At the PBEsol level, AlBaO6SrW in F-43m shows a density of states within about 0.4 eV of the Fermi level of 0.422 states/eV per atom, a shear modulus (Hill average) of 103.7 GPa, a Young's modulus (Hill average) of 262.0 GPa, a highest zone-centre vibration of the computed cell of 810.0 cm⁻¹, an energy of mixing from Ba2WAlO6 and Sr2WAlO6 in the Fm-3m structure of 7.221 meV/atom and a Poisson's ratio (Hill average) of 0.263.